First-principles data

| Crystal | Symmetry | Case | measured | Theory | Result |
|---|---|---|---|---|---|
| KSrAs | P63/mmc | element: Sr | - | r²SCAN, harmonic | upper bound over lower bound of the lowest forbidden phonon frequency range (DFT-r2SCAN, 1 if there is none) 1; zero-point energy (r2SCAN) 20.1 meV/atom; r²SCAN-calculated S_vib at 298 K 129.9 J/(mol K); mean vibration frequency of strontium atoms with the r²SCAN meta-GGA 100 cm^-1; r²SCAN average force constant of strontium 61 N/m; r2SCAN rms vibrational amplitude of Sr per Cartesian direction at 0 K 0.0493 Å |
| Rb2PdC2 | P-3m1 | - | - | PBEsol | average linear CTE at 300 K 20.29 ppm/°C; Grüneisen coefficient at a temperature of 300 K 1.158; heat capacity Cp at 300 K 107.65 J/(mol K); entropy at 298.15 K 180.10 J/(mol K) |
| cubic Laves phase lanthanum dialuminide (LaAl2) | - | - | heat capacity = 73.71 J/(mol K) (298 K), standard entropy = 98.76 J/(mol K) (298 K) | PBEsol | lowest zone-center optical phonon frequency (negative if imaginary) 105.6 cm^-1; average linear CTE at 300 K 11.50 ppm/°C; Grüneisen coefficient at a temperature of 300 K 1.365; heat capacity Cp at 300 K 72.18 J/(mol K); entropy at 298.15 K 97.08 J/(mol K) |
| rock-salt BaSe | Fm-3m | - | standard entropy = 91 J/(mol K) (cubic) | PET-OMAD-S (machine-learned potential) | average linear CTE at 300 K 14.96 ppm/°C; Grüneisen coefficient at a temperature of 300 K 1.507; heat capacity Cp at 300 K 50.00 J/(mol K); entropy at 298.15 K 93.36 J/(mol K) |
| fluorite calcium fluoride (CaF2) | - | - | linear thermal expansion coefficient = 19.5 10⁻⁶/K, Grüneisen parameter = 1.89 (345 K), heat capacity = 66.6 J/(mol K) (fluorite, 273 K), standard entropy = 16.4 cal/(mol K) (fluorite, 298 K) | PBE | lowest zone-center optical phonon frequency (negative if imaginary) 233.6 cm^-1; average linear CTE at 300 K 20.63 ppm/°C; Grüneisen coefficient at a temperature of 300 K 1.853; heat capacity Cp at 300 K 68.70 J/(mol K); entropy at 298.15 K 72.81 J/(mol K) |
| TaN | P63/mmc | - | TaN (phase not stated): standard entropy = 42.677 J/(mol K) (298 K) | PBEsol | entropy at 298.15 K 37.38 J/(mol K) |
| scheelite-type zirconium orthosilicate (ZrSiO4) | - | - | ZrSiO4 (zircon, I41/amd): linear thermal expansion coefficient = 4.5 10⁻⁶/K (293 to 1273 K), Grüneisen parameter = 0.89 (from thermal expansion, bulk modulus and specific heat, from elastic constants), heat capacity = 101 J/(mol K) (294 to 324 K, mean over range), standard entropy = 20.2 cal/(mol K) (298 K) | PET-OMAD-S (machine-learned potential) | lowest zone-center optical phonon frequency (negative if imaginary) 192.6 cm^-1; average linear CTE at 300 K 4.638 ppm/°C; Grüneisen coefficient at a temperature of 300 K 1.135; heat capacity Cp at 300 K 100.98 J/(mol K); entropy at 298.15 K 80.40 J/(mol K) |
| AlB2-type titanium diboride (TiB2) | P6/mmm | - | linear thermal expansion coefficient = 8 10⁻⁶/K, heat capacity = 10.58 cal/(mol K) (298 K), standard entropy = 28 J/(mol K) (298 K) | PET-OMAD-S (machine-learned potential) | average linear CTE at 300 K 5.469 ppm/°C; Grüneisen coefficient at a temperature of 300 K 1.348; heat capacity Cp at 300 K 44.40 J/(mol K); entropy at 298.15 K 27.672 J/(mol K) |
| sulvanite-type copper tantalum sulfide (Cu3TaS4) | - | - | - | PBEsol, quasi-harmonic to first order, at constant pressure, with the electrons' part, if any | isobaric heat capacity Cp at 300 K (PBEsol) 182.4 J/(mol K) |
| anti-CdI2-type tantalum hemicarbide (Ta2C) | - | at 6 GPa | Ta2C (α, hexagonal, P-3m1) at ambient pressure: standard entropy = 81.6 J/(mol K) (298 K) | PET-OMAD-S (machine-learned potential) | entropy at 298.15 K 72.09 J/(mol K) |
| Sr2BeSi2O7 | P-421m | - | - | r²SCAN, quasi-harmonic to first order, at constant pressure, with the electrons' part, if any | constant-pressure heat capacity Cp at 300 K computed with the r2SCAN functional 203 J/(mol K) |
| Ba2CoMoO6 | Fm-3m | - | - | harmonic phonons (r²SCAN+U, with PBE+U's Born charges) | average phonon frequency (r2SCAN+U) 304 cm^-1; upper limit of the r²SCAN+U phonon spectrum 773 cm^-1; zero-point energy (r2SCAN+U) 56.5 meV/atom; phonon heat capacity at 298 K in the harmonic approximation (r2SCAN+U) 203 J/(mol K) |
| rock-salt zirconium monocarbide (ZrC) | Fm-3m | - | linear thermal expansion coefficient = 6.66 10⁻⁶/K (ceramic, 298 to 1073 K, hot-pressed or sintered), heat capacity = 37.9 J/(mol K) (298 K), standard entropy = 33.32 J/(mol K) (298 K) | PBEsol | average linear CTE at 300 K 5.454 ppm/°C; Grüneisen coefficient at a temperature of 300 K 1.581; heat capacity Cp at 300 K 37.90 J/(mol K); entropy at 298.15 K 32.68 J/(mol K) |
| Ti2Cd | I4/mmm | - | - | PBEsol | lowest zone-center optical phonon frequency (negative if imaginary) 110.3 cm^-1; average linear CTE at 300 K 9.996 ppm/°C; Grüneisen coefficient at a temperature of 300 K 1.381; heat capacity Cp at 300 K 72.39 J/(mol K); entropy at 298.15 K 96.90 J/(mol K) |
| CaCN2 | I4/mcm | - | CaCN2 (R-3m): heat capacity = 83.24 J/(mol K) (298.15 K) | a learned potential, harmonic, at constant volume, on a structure that the potential relaxed and DFT didn't | harmonic phonon heat capacity at 298 K calculated with a machine-learned potential 67.2 J/(mol K) |
| B2 TiRu | Pm-3m | - | - | PBEsol | average linear CTE at 300 K 6.397 ppm/°C; Grüneisen coefficient at a temperature of 300 K 1.673; heat capacity Cp at 300 K 46.14 J/(mol K); entropy at 298.15 K 52.34 J/(mol K) |
| germanium oxide (GeO2) | Cc | - | GeO2 (amorphous): linear thermal expansion coefficient = 6 10⁻⁶/K; GeO2 (hexagonal, P3121): heat capacity = 52.1 J/(mol K); GeO2 (rutile, P42/mnm): Grüneisen parameter = 1.166 (293 K, thermal, from Hill average bulk modulus, ultrasonic pulse); GeO2 (tetragonal, P42/mnm): standard entropy = 9.5 cal/(mol K) (298 K) | PBEsol | lowest zone-center optical phonon frequency (negative if imaginary) 38.07 cm^-1; average linear CTE at 300 K 7.021 ppm/°C; Grüneisen coefficient at a temperature of 300 K 0.273; heat capacity Cp at 300 K 53.79 J/(mol K); entropy at 298.15 K 64.08 J/(mol K) |
| Ca3Y5Al4 | P4/mmm | element: Ca | - | PET-MAD, harmonic, at constant volume, on a structure that the potential relaxed and DFT didn't | harmonic phonon heat capacity at 298 K calculated with a machine-learned potential 284 J/(mol K) |
| CsSbS2 | C2/c | - | - | a learned potential, harmonic, on a structure that the potential relaxed and DFT didn't | ω_upper/ω_lower of the lowest phonon gap (MLIP, 1 if none) 1.2; ZPE (MLIP) 27.6 meV/atom; harmonic lattice entropy at 298 K from ML force field phonons 167.2 J/(mol K) |
| ZrTa4H5 | I-4m2 | element: H | - | a learned potential, harmonic, at constant volume, on a structure that the potential relaxed and DFT didn't | harmonic phonon heat capacity at 298 K calculated with a machine-learned potential 130 J/(mol K) |
| GaAl2 | R-3m | - | - | a learned potential, harmonic, at constant volume, on a structure that the potential relaxed and DFT didn't | harmonic phonon heat capacity at 298 K calculated with a machine-learned potential 70.2 J/(mol K) |
| GaBP2 | P3m1 | - | - | PET-OMAD-S (machine-learned potential) | entropy at 298.15 K 79.24 J/(mol K) |
| MgCN2 | R-3m | - | - | PBEsol | lowest zone-center optical phonon frequency (negative if imaginary) 257.0 cm^-1; heat capacity Cp at 300 K 65.60 J/(mol K); entropy at 298.15 K 56.84 J/(mol K) |
| Pr3Ta2N6 | I4/mmm | - | - | PBEsol, quasi-harmonic to first order, at constant pressure, with the electrons' part, if any | isobaric heat capacity Cp at 300 K (PBEsol) 227 J/(mol K) |
| Fr2PdBr4 | I4/mmm | - | - | r²SCAN+rVV10, harmonic | upper bound over lower bound of the lowest forbidden phonon frequency range (DFT-r2SCAN, 1 if there is none) 1.45; zero-point energy (r2SCAN) 17.1 meV/atom; r²SCAN-calculated S_vib at 298 K 362.6 J/(mol K) |
| Ta2NbN3 | P-6m2 | - | - | PBEsol | lowest zone-center optical phonon frequency (negative if imaginary) 131.8 cm^-1; average linear CTE at 300 K 4.130 ppm/°C; linear thermal expansion coefficient perpendicular to the c axis at 300 K 4.229 ppm/°C; linear thermal expansion coefficient parallel to the c axis at 300 K 3.934 ppm/°C; Grüneisen coefficient at a temperature of 300 K 1.528; heat capacity Cp at 300 K 111.42 J/(mol K) |
| Ba2Mg4Bi3As | Cm | - | - | PBEsol | average linear CTE at 300 K 14.28 ppm/°C; Grüneisen coefficient at a temperature of 300 K 1.289; heat capacity Cp at 300 K 243.4 J/(mol K); entropy at 298.15 K 412.9 J/(mol K) |
| ScAg2 | I4/mmm | - | - | PET-OMAD-S (machine-learned potential) | lowest zone-center optical phonon frequency (negative if imaginary) 129.3 cm^-1; average linear CTE at 300 K 13.48 ppm/°C; linear thermal expansion coefficient perpendicular to the c axis at 300 K 12.12 ppm/°C; linear thermal expansion coefficient parallel to the c axis at 300 K 16.20 ppm/°C; Grüneisen coefficient at a temperature of 300 K 1.794; heat capacity Cp at 300 K 73.26 J/(mol K) |
| ScNiAl2 | Cmcm | - | - | PBEsol, quasi-harmonic to first order, at constant pressure | isobaric heat capacity Cp at 300 K (PBEsol) 92.0 J/(mol K) |
| pentlandite-type Co9Se8 | - | - | - | PBEsol+DMFT at 600 K with a fixed double counting | relative DMFT spectral weight of the magnetic ions at the poorer gap edge (taken as 0 for no gap or a gap set by a wide band) 0.0 %; electronic heat capacity coefficient by DMFT 34 mJ/(mol K²) |
| gamma''-NbNi3 | - | - | - | PBEsol | entropy at 298.15 K 114.76 J/(mol K) |
| C15 LaPt2 | Fd-3m | - | - | PET-OMAD-S (machine-learned potential) | lowest zone-center optical phonon frequency (negative if imaginary) 48.00 cm^-1; average linear CTE at 300 K 11.59 ppm/°C; Grüneisen coefficient at a temperature of 300 K 2.432; heat capacity Cp at 300 K 75.12 J/(mol K); entropy at 298.15 K 137.64 J/(mol K) |